DFT results

According to DFT-r2SCAN, Er3Ni6Ga2 (Im-3m) has a B0 of 116 GPa.
At the DFT-r2SCAN level, BiAsO3 (P21212) shows a B0 of 23 GPa.